DFT results

We ran RPBE on rocksalt LaN and found that its unit cell volume is 154.0 Å³, its number of atoms in the cell is 8 and its volume per atom is 19.24 Å³.
When GaSn (I-4m2) is calculated with PET-MAD-S 1.6 (machine-learned potential), the unit cell volume is 92.11 Å³ and the number of formula units Z is 2.
When Pd3Rb2S4 (Fmmm) is calculated with r²SCAN, the unit cell volume is 900.0 Å³ and the number of formula units Z is 4.
We ran r²SCAN+rVV10 on Sn2NiAuPd (P3m1) and found that its unit cell volume is 90.40 Å³ and its number of atoms in the cell is 5.